Simulation summary

Cu2ThSb2 (P-3m1)
functional: GGA-PBEsol
lowest zone-center optical phonon frequency (negative if imaginary): 33.79 cm-1

Rh2PdPt (P4mm)
functional: r²SCAN
hyperbolic window width: 0.00 eV
avg. Im ε<sub>inter</sub> for λ from 800 to 2500 nm: 92

double perovskite Ba<sub>2</sub>NbO<sub>6</sub>Sc
functional: MGGAC
computed direct band gap: 3.448 eV

SSe<sub>7</sub>Sn<sub>3</sub>Ta (P3m1), +0.5% biaxial strain in the (0001) plane
functional: SCAN
DOS near E<sub>F</sub> (about ±0.4 eV): 0.211 states/eV per atom

fcc lanthanum, (111) face
functional: r²SCAN
work function: 3.23 eV
lab value: La (A3 (hexagonal), P63/mmc): work function = 3.3 eV (thermionic emission)

Al<sub>2</sub>V<sub>5</sub> (C2/m)
functional: r²SCAN
cell volume per atom: 14.1 Å3/atom

Ba<sub>2</sub>IrLaO<sub>6</sub> (R-3)
functional: r²SCAN
computed band gap in the presence of spin-orbit coupling: 0.00 eV

C7H4AgNO2S2 (P21/c)
functional: r2SCAN+rVV10
C–H nearest-neighbor distance: 1.08 Å
C–N nearest-neighbor distance: 1.32 Å
nearest-neighbour spacing d(C–C): 1.38 Å
O–S nearest-neighbor distance: 1.44 Å
C–S nearest-neighbor distance: 1.70 Å
Ag–N nearest-neighbor distance: 2.20 Å